formula	space group	method	result
Sr₃Fe₂O₆	R3̄c, No. 167	r2SCAN+U shifted to the HSE06 gap	long-wavelength refractive index 2.02; high-frequency dielectric constant 4.10; real refractive index (589 nm) 2.10; long-wavelength Δn 0.158; Δn(589 nm) 0.207; absorption threshold for vertical transitions at α = 1 μm⁻¹ 3.26 eV
KAgPuSe₃	Cmcm, No. 63	r2SCAN+rVV10 shifted to the HSE06 gap	long-wavelength refractive index 2.88; high-frequency dielectric constant 8.31; real refractive index (589 nm) 2.37; long-wavelength Δn 0.685; Δn(589 nm) 0.296; absorption threshold for vertical transitions at α = 1 μm⁻¹ 1.26 eV
GdRuO4	P-1	r2SCAN shifted to the HSE06 gap	long-wavelength refractive index 2.77; high-frequency dielectric constant 7.66; real refractive index (589 nm) 3.46; long-wavelength Δn 0.214; Δn(589 nm) 0.512; absorption threshold for vertical transitions at α = 1 μm⁻¹ 2.01 eV
BaCa₂VF₈	P2/m, No. 10	r2SCAN+U shifted to the HSE06 gap	long-wavelength refractive index 1.52; high-frequency dielectric constant 2.30; real refractive index (589 nm) 1.53; long-wavelength Δn 0.014; Δn(589 nm) 0.014; constringence 78
SrY₂F₈	P4/mmm, No. 123	r2SCAN shifted to the HSE06 gap	long-wavelength refractive index 1.47; high-frequency dielectric constant 2.15; real refractive index (589 nm) 1.47; long-wavelength Δn 0.002; Δn(589 nm) 0.002; constringence 98
K₂AcUS₄	P2/m, No. 10	r2SCAN+rVV10 shifted to the HSE06 gap	long-wavelength refractive index 2.40; high-frequency dielectric constant 5.75; real refractive index (589 nm) 1.96; long-wavelength Δn 0.524; Δn(589 nm) 0.298; absorption threshold for vertical transitions at α = 1 μm⁻¹ 1.02 eV
NaLuP₂Se₆	P3̄1c, No. 163	r2SCAN+rVV10 shifted to the HSE06 gap	long-wavelength refractive index 2.50; high-frequency dielectric constant 6.26; real refractive index (589 nm) 2.68; long-wavelength Δn 0.245; Δn(589 nm) 0.299; constringence 11
LaSe₂F	Pm, No. 6	r2SCAN+rVV10 shifted to the HSE06 gap	long-wavelength refractive index 2.33; high-frequency dielectric constant 5.44; real refractive index (589 nm) 2.46; long-wavelength Δn 0.252; Δn(589 nm) 0.474; absorption threshold for vertical transitions at α = 1 μm⁻¹ 1.50 eV
Cs₂TlWF₆	Fm3̄m, No. 225	r2SCAN+U shifted to the HSE06 gap	long-wavelength refractive index 1.69; high-frequency dielectric constant 2.84; real refractive index (589 nm) 1.72; constringence 25; absorption threshold for vertical transitions at α = 1 μm⁻¹ 3.08 eV; calculated absorption onset relative to the band gap 0.22 eV
NaNdP₄O₁₂	P2₁/c, No. 14	r2SCAN shifted to the HSE06 gap	long-wavelength refractive index 1.60; high-frequency dielectric constant 2.55; real refractive index (589 nm) 1.61; long-wavelength Δn 0.033; Δn(589 nm) 0.034; constringence 77
Ca₂TaWO₆	P2₁/m, No. 11	r2SCAN+U shifted to the HSE06 gap	long-wavelength refractive index 2.37; high-frequency dielectric constant 5.63; real refractive index (589 nm) 2.70; long-wavelength Δn 0.226; Δn(589 nm) 0.391; absorption threshold for vertical transitions at α = 1 μm⁻¹ 1.81 eV
CdAlRhS₄	P4₁22, No. 91	r2SCAN shifted to the HSE06 gap	long-wavelength refractive index 2.73; high-frequency dielectric constant 7.45; real refractive index (589 nm) 2.96; long-wavelength Δn 0.034; Δn(589 nm) 0.054; constringence 8.5
ThCu₂P₂	P3̄m1, No. 164	r2SCAN shifted to the HSE06 gap	long-wavelength refractive index 4.37; high-frequency dielectric constant 19.1; real refractive index (589 nm) 4.32; long-wavelength Δn 0.254; Δn(589 nm) 0.471; absorption threshold for vertical transitions at α = 1 μm⁻¹ 1.00 eV
Ba₂EuV₂O₈	R3̄m, No. 166	r2SCAN shifted to the HSE06 gap	long-wavelength refractive index 2.07; high-frequency dielectric constant 4.28; real refractive index (589 nm) 2.46; long-wavelength Δn 0.065; Δn(589 nm) 0.256; absorption threshold for vertical transitions at α = 1 μm⁻¹ 1.92 eV
NiCrV4O12	P1	r2SCAN+U shifted to the HSE06 gap	long-wavelength refractive index 2.23; high-frequency dielectric constant 4.99; real refractive index (589 nm) 2.38; long-wavelength Δn 0.158; Δn(589 nm) 0.379; absorption threshold for vertical transitions at α = 1 μm⁻¹ 1.55 eV
CsRb(BH4)2	R-3m	r2SCAN shifted to the HSE06 gap	long-wavelength refractive index 1.51; high-frequency dielectric constant 2.29; real refractive index (589 nm) 1.53; long-wavelength Δn 0.002; Δn(589 nm) 0.002; constringence 50
C₁₅H₂₂O₃	P1, No. 1	r2SCAN+rVV10 shifted to the HSE06 gap	long-wavelength refractive index 1.67; high-frequency dielectric constant 2.78; real refractive index (589 nm) 1.70; long-wavelength Δn 0.190; Δn(589 nm) 0.215; constringence 31
C7H6O4S	P21/c	r2SCAN+rVV10 shifted to the HSE06 gap	long-wavelength refractive index 1.81; high-frequency dielectric constant 3.29; real refractive index (589 nm) 1.88; long-wavelength Δn 0.460; Δn(589 nm) 0.546; constringence 15
C₁₄H₁₃NO₂	P1̄, No. 2	r2SCAN+rVV10 shifted to the HSE06 gap	long-wavelength refractive index 1.83; high-frequency dielectric constant 3.34; real refractive index (589 nm) 1.91; long-wavelength Δn 0.454; Δn(589 nm) 0.567; constringence 10
SrZnSnSe₄	Ama2, No. 40	r2SCAN+rVV10 shifted to the HSE06 gap	long-wavelength refractive index 2.50; high-frequency dielectric constant 6.26; real refractive index (589 nm) 2.72; long-wavelength Δn 0.240; Δn(589 nm) 0.322; absorption threshold for vertical transitions at α = 1 μm⁻¹ 2.74 eV
BaYAgTeSe2	Cmcm	r2SCAN+rVV10 shifted to the HSE06 gap	long-wavelength refractive index 2.62; high-frequency dielectric constant 6.84; real refractive index (589 nm) 2.86; long-wavelength Δn 0.056; Δn(589 nm) 0.075; absorption threshold for vertical transitions at α = 1 μm⁻¹ 2.43 eV
BaMgBiF	P4/nmm, No. 129	r2SCAN+rVV10 shifted to the HSE06 gap	long-wavelength refractive index 2.80; high-frequency dielectric constant 7.82; real refractive index (589 nm) 3.29; long-wavelength Δn 0.129; Δn(589 nm) 0.299; absorption threshold for vertical transitions at α = 1 μm⁻¹ 2.25 eV
NaLi₂YSb₂	P3̄m1, No. 164	r2SCAN shifted to the HSE06 gap	long-wavelength refractive index 3.36; high-frequency dielectric constant 11.3; real refractive index (589 nm) 4.64; long-wavelength Δn 0.004; Δn(589 nm) 1.721; absorption threshold for vertical transitions at α = 1 μm⁻¹ 1.35 eV
C₁₂H₁₂N₂O₃	P1̄, No. 2	r2SCAN+rVV10 shifted to the HSE06 gap	long-wavelength refractive index 1.84; high-frequency dielectric constant 3.40; real refractive index (589 nm) 1.93; long-wavelength Δn 0.483; Δn(589 nm) 0.604; absorption threshold for vertical transitions at α = 1 μm⁻¹ 2.66 eV